crystal; space group; case; functional; result
PbZnSe2; Pmn21; -; PBEsol; "lowest q = 0 optical phonon frequency ν_opt (minus sign if imaginary) 27.31 cm-1; relative permittivity εr (electronic contribution, averaged over directions) 10.04; direction-averaged lattice contribution to the thermal conductivity at 300 K 1.190 W m-1 K-1; orientation-averaged phonon thermal conductivity at 300 K for isotopically pure material 1.203 W m-1 K-1; long-wavelength index of refraction (isotropic average) 3.168"
Sc13Sn2; P-1; -; r2SCAN; number of electrons outside the atoms per formula unit 0.88
strontium tellurite; R-3; -; r2SCAN+rVV10 shifted to the HSE06 gap; "photon energy at which the direct absorption coefficient reaches 1 μm⁻¹ 5.12 eV; calculated offset of the absorption onset above the band gap 0.40 eV; photon energy at which the direct absorption coefficient reaches 10 μm⁻¹ 5.38 eV; direct optical absorption coefficient α at λ = 589 nm 0.00 per μm; maximum theoretical PV efficiency for a 0.5-micrometer-thick absorber (direct absorption only) 0.0 %"
AuOF; R-3; N incorporated on the O sublattice (N_O), reservoirs: phases into which the host would decompose; r2SCAN with HSE06 band edges; "defect formation energy at the valence band maximum (q = 0) 3.18 eV; defect formation energy at the valence band maximum (q = -1) 5.75 eV"